DFT results

Cu2CdSiTeSe3 in Cm, monoclinic / AMSET without the carriers' screening of phonons (r2SCAN's bands fitted to HSE06's, with spin-orbit coupling) / electron mobility at 600 K (AMSET): 232 cm² V⁻¹ s⁻¹ / maximum n-type power factor at 600 K (AMSET): 7.0 μW/(cm K²) / thermoelectric power from AMSET for 10¹⁹ electrons/cm³ at 600 K: -163 μV K⁻¹ / zT_max (n-type, 600 K, assumed κ_lat): 0.33 / electron drift mobility along the second-best axis at T = 600 K from AMSET: 234 cm² V⁻¹ s⁻¹ / Fröhlich scattering rate for electrons in the pristine material at 600 K: 43.4 per ps